We ran r2SCAN+rVV10 on Ca₂InSbAs (space group P2₁/m) and found that its energy above hull is 74 meV/atom, its cohesive energy is 3.54 eV/atom, its states at Fermi level is 0.16 per eV per atom, its unenhanced Sommerfeld coefficient is 1.85 mJ/(mol K²), its density is 4.78 g/cm³ and its formation energy with spin-orbit coupling is -0.958 eV/atom.
We ran r²SCAN on Zr₃CuAl₃Si₂ (space group P6̄2m) and found that its energy above hull is 30 meV/atom, its cohesive energy is 5.24 eV/atom, its states at Fermi level is 0.23 per eV per atom, its unenhanced Sommerfeld coefficient is 4.77 mJ/(mol K²) and its density is 5.28 g/cm³.
When Rh₂Ge (space group Fm3̄m) is calculated with r²SCAN, the energy above hull is 60 meV/atom, the cohesive energy is 5.33 eV/atom, the states at Fermi level is 0.59 per eV per atom, the unenhanced Sommerfeld coefficient is 4.17 mJ/(mol K²) and the density is 9.97 g/cm³. Experiment gives Rh2Ge (Pnma) a density of 11.2 g/cm³ (theoretical).
We ran r²SCAN on Mg₆IrAg₃ (space group P2₁/m) and found that its energy above hull is 46 meV/atom, its cohesive energy is 2.82 eV/atom, its states at Fermi level is 0.29 per eV per atom, its unenhanced Sommerfeld coefficient is 6.9 mJ/(mol K²), its density is 6.18 g/cm³ and its formation energy with spin-orbit coupling is -0.215 eV/atom.
We ran r²SCAN on Ca₃CuAu (space group C2/m) and found that its energy above hull is 52 meV/atom, its cohesive energy is 3.10 eV/atom, its states at Fermi level is 0.69 per eV per atom, its unenhanced Sommerfeld coefficient is 8.10 mJ/(mol K²), its density is 4.61 g/cm³ and its formation energy with spin-orbit coupling is -0.388 eV/atom.
We ran r²SCAN on Y4Cu2S (space group C2/m) and found that its energy above hull is 39 meV/atom, its cohesive energy is 4.65 eV/atom, its states at Fermi level is 0.62 per eV per atom, its unenhanced Sommerfeld coefficient is 10.22 mJ/(mol K²) and its density is 5.15 g/cm³.
We ran r²SCAN on Co₃Ni₃Rh₂ (space group Pmmn) and found that its energy above hull is 2 meV/atom, its cohesive energy is 4.90 eV/atom, its states at Fermi level is 0.68 per eV per atom, its unenhanced Sommerfeld coefficient is 12.88 mJ/(mol K²) and its density is 10.01 g/cm³.
We ran r2SCAN+U+rVV10 on FeBrCl5 (space group C2) and found that its energy above hull is 148 meV/atom, its states at Fermi level is 0.17 per eV per atom, its unenhanced Sommerfeld coefficient is 2.80 mJ/(mol K²) and its density is 2.77 g/cm³.
When CeNiZn₂ (space group Cmcm) is calculated with r²SCAN, the energy above hull is 0.0 meV/atom, the cohesive energy is 3.29 eV/atom, the states at Fermi level is 0.87 per eV per atom, the unenhanced Sommerfeld coefficient is 8.20 mJ/(mol K²) and the density is 7.88 g/cm³.
We ran r²SCAN on Y₂H₂S (space group P3̄m1) and found that its energy above hull is 0.0 meV/atom, its cohesive energy is 4.61 eV/atom, its states at Fermi level is 0.14 per eV per atom, its unenhanced Sommerfeld coefficient is 1.70 mJ/(mol K²) and its density is 4.55 g/cm³.
We ran r2SCAN+U on BiCoOsO6 (space group P312) and found that its energy above hull is 53 meV/atom, its states at Fermi level is 0.44 per eV per atom, its unenhanced Sommerfeld coefficient is 9.27 mJ/(mol K²), its density is 8.51 g/cm³ and its formation energy with spin-orbit coupling is -1.191 eV/atom.
When Ca₂Au₇ (space group Cmcm) is calculated with r²SCAN, the energy above hull is 0.0 meV/atom, the cohesive energy is 3.70 eV/atom, the states at Fermi level is 0.30 per eV per atom, the unenhanced Sommerfeld coefficient is 6.39 mJ/(mol K²), the density is 13.38 g/cm³ and the formation energy with spin-orbit coupling is -0.575 eV/atom.
We ran r²SCAN on Fe₂CoPt (space group P4/mmm) and found that its energy above hull is 62 meV/atom, its cohesive energy is 5.15 eV/atom, its states at Fermi level is 0.46 per eV per atom, its unenhanced Sommerfeld coefficient is 4.32 mJ/(mol K²), its density is 11.96 g/cm³ and its formation energy with spin-orbit coupling is -0.210 eV/atom.
We ran r²SCAN on Ti₆NbIn₃ (space group P2₁/m) and found that its energy above hull is 22 meV/atom, its cohesive energy is 4.37 eV/atom, its states at Fermi level is 0.63 per eV per atom, its unenhanced Sommerfeld coefficient is 14.9 mJ/(mol K²) and its density is 6.49 g/cm³.
When Ba2GaSnN (space group P21/m) is calculated with r2SCAN+rVV10, the energy above hull is 0.0 meV/atom, the cohesive energy is 3.95 eV/atom, the states at Fermi level is 0.07 per eV per atom, the unenhanced Sommerfeld coefficient is 0.80 mJ/(mol K²), the density is 5.46 g/cm³ and the formation energy with spin-orbit coupling is -0.805 eV/atom.
When Y2TeS (space group R-3m) is calculated with r2SCAN+rVV10, the energy above hull is 37 meV/atom, the cohesive energy is 5.51 eV/atom, the states at Fermi level is 0.27 per eV per atom, the unenhanced Sommerfeld coefficient is 2.60 mJ/(mol K²), the density is 5.65 g/cm³ and the formation energy with spin-orbit coupling is -1.941 eV/atom.
When AuTeO₄ (space group Cmmm) is calculated with r2SCAN+rVV10, the energy above hull is 189 meV/atom, the cohesive energy is 3.49 eV/atom, the states at Fermi level is 0.37 per eV per atom, the unenhanced Sommerfeld coefficient is 5.22 mJ/(mol K²), the density is 7.64 g/cm³ and the formation energy with spin-orbit coupling is -0.528 eV/atom.
We ran r²SCAN on CrZnAl₂ (space group P4/mmm) and found that its energy above hull is 31 meV/atom, its cohesive energy is 3.17 eV/atom, its states at Fermi level is 0.33 per eV per atom, its unenhanced Sommerfeld coefficient is 3.12 mJ/(mol K²) and its density is 4.92 g/cm³.
When Ba₂PtBi₃ (space group Fmmm) is calculated with r2SCAN+rVV10, the energy above hull is 98 meV/atom, the cohesive energy is 3.81 eV/atom, the states at Fermi level is 0.51 per eV per atom, the unenhanced Sommerfeld coefficient is 7.20 mJ/(mol K²), the density is 8.58 g/cm³ and the formation energy with spin-orbit coupling is -0.757 eV/atom.
When Y₃RhPt₂ZnIn₂ (space group Amm2) is calculated with r²SCAN, the energy above hull is 12 meV/atom, the cohesive energy is 4.93 eV/atom, the states at Fermi level is 0.68 per eV per atom, the unenhanced Sommerfeld coefficient is 14.40 mJ/(mol K²), the density is 9.36 g/cm³ and the formation energy with spin-orbit coupling is -0.987 eV/atom.
We ran r²SCAN on WAl₆ (space group Cmcm) and found that its energy above hull is 125 meV/atom, its cohesive energy is 4.25 eV/atom, its states at Fermi level is 0.36 per eV per atom, its unenhanced Sommerfeld coefficient is 6.02 mJ/(mol K²), its density is 4.90 g/cm³ and its formation energy with spin-orbit coupling is -0.022 eV/atom.
We ran r²SCAN on CoNiPd₄ (space group C2/m) and found that its energy above hull is 32 meV/atom, its cohesive energy is 4.29 eV/atom, its states at Fermi level is 0.62 per eV per atom, its unenhanced Sommerfeld coefficient is 8.82 mJ/(mol K²) and its density is 10.83 g/cm³.
We ran r²SCAN on Gd₄B₂N₅ (space group C2/m) and found that its energy above hull is 0.0 meV/atom, its cohesive energy is 6.37 eV/atom, its states at Fermi level is 0.08 per eV per atom, its unenhanced Sommerfeld coefficient is 2.2 mJ/(mol K²) and its density is 8.43 g/cm³.
We ran r²SCAN on Sm₂Mn₁₂P₇ (space group P6̄) and found that its energy above hull is 0.0 meV/atom, its states at Fermi level is 0.51 per eV per atom, its unenhanced Sommerfeld coefficient is 25.2 mJ/(mol K²), its density is 6.44 g/cm³ and its net moment without 4f moments is 0.00 μB per formula unit.
When YCoIn5 (space group P4/mmm) is calculated with r²SCAN, the energy above hull is 1 meV/atom, the cohesive energy is 3.28 eV/atom, the states at Fermi level is 0.32 per eV per atom, the unenhanced Sommerfeld coefficient is 5.18 mJ/(mol K²) and the density is 7.79 g/cm³.
When LaMgPd₄In₂ (space group R3̄m) is calculated with r²SCAN, the energy above hull is 44 meV/atom, the cohesive energy is 4.09 eV/atom, the states at Fermi level is 0.45 per eV per atom, the unenhanced Sommerfeld coefficient is 8.48 mJ/(mol K²) and the density is 8.69 g/cm³.
We ran r²SCAN on Mn₄Co₁₁Ge₅ (space group R3̄m) and found that its energy above hull is 3 meV/atom, its cohesive energy is 4.44 eV/atom, its states at Fermi level is 0.37 per eV per atom, its unenhanced Sommerfeld coefficient is 17.6 mJ/(mol K²) and its density is 8.87 g/cm³.
When FeIrCuZn (space group I4̄m2) is calculated with r²SCAN, the energy above hull is 83 meV/atom, the cohesive energy is 4.39 eV/atom, the states at Fermi level is 0.47 per eV per atom, the unenhanced Sommerfeld coefficient is 4.40 mJ/(mol K²), the density is 12.06 g/cm³ and the formation energy with spin-orbit coupling is -0.091 eV/atom.
We ran r²SCAN on CuNi₂Co₃S₈ (space group R3m) and found that its energy above hull is 4 meV/atom, its cohesive energy is 4.16 eV/atom, its states at Fermi level is 0.49 per eV per atom, its unenhanced Sommerfeld coefficient is 16.4 mJ/(mol K²) and its density is 4.93 g/cm³.
When NbNi (space group R3̄m) is calculated with r²SCAN, the energy above hull is 11 meV/atom, the cohesive energy is 5.75 eV/atom, the states at Fermi level is 0.88 per eV per atom, the unenhanced Sommerfeld coefficient is 4.14 mJ/(mol K²) and the density is 8.98 g/cm³.
When Pd₆InBi (space group P4/mmm) is calculated with r²SCAN, the energy above hull is 0.0 meV/atom, the cohesive energy is 4.05 eV/atom, the states at Fermi level is 0.16 per eV per atom, the unenhanced Sommerfeld coefficient is 2.96 mJ/(mol K²), the density is 12.07 g/cm³ and the formation energy with spin-orbit coupling is -0.359 eV/atom.
We ran r²SCAN on LaPd₂Ga₂ (space group I4/mmm) and found that its energy above hull is 35 meV/atom, its cohesive energy is 4.40 eV/atom, its states at Fermi level is 0.71 per eV per atom, its unenhanced Sommerfeld coefficient is 8.40 mJ/(mol K²) and its density is 8.27 g/cm³.